Hf$_{2}$WAl$_{3}$ (R$\bar{3}$m)
functional: rev-vdW-DF2
conventional cell volume (hexagonal axes, 18 atoms): 314.4 Å³

Cd$_{3}$Hg$_{2}$Te$_{5}$ (Imm2)
functional: DFT-PBEsol
unit cell volume: 686.1 Å³
number of formula units Z: 2

MoCr$_{2}$C (Cmcm)
functional: DFT-r2SCAN
unit-cell volume (Z = 4): 167.4 Å³

Ti$_{3}$C$_{2}$O (C2/m)
functional: DFT-PBEsol
unit-cell volume: 235.1 Å³
number of formula units Z: 4

CdHgSSe (P3m1)
functional: AM05
unit-cell volume: 108.6 Å³
number of formula units Z: 1

V$_{2}$Ru$_{2}$CoPt$_{3}$ (Fmmm)
functional: SevenNet-l3i5 (machine-learned potential)
volume of the unit cell: 444.7 Å³
number of formula units Z: 4

K$_{3}$AgO$_{2}$ (Ibam)
functional: DFT-r2SCAN
conventional cell volume (24 atoms): 488.4 Å³

cubic NaBrO3 (P213)
functional: DFT (LDA)
cell volume: 273.6 Å³
number of atoms in the cell: 20

B2 NiAl (Pm-3m)
functional: rSCAN
cell volume V (2 atoms): 23.37 Å³

Sc$_{4}$YN$_{5}$ (R$\bar{3}$m)
functional: DFT-PBEsol
volume of the unit cell (hexagonal axes, 30 atoms): 352.6 Å³
volume per atom: 11.75 Å³

Ruddlesden-Popper Sr$_{2}$TiO$_{4}$ (I4/mmm)
functional: DFT-r2SCAN
unit cell volume: 191.3 Å³
number of atoms in the cell: 14
volume per atom: 13.66 Å³

Li$_{2}$GeO$_{3}$ (Cmc2$_{1}$)
functional: rigid-ion Morse (force field)
unit cell volume: 264.2 Å³
number of atoms in the cell: 24
volume per atom: 11.01 Å³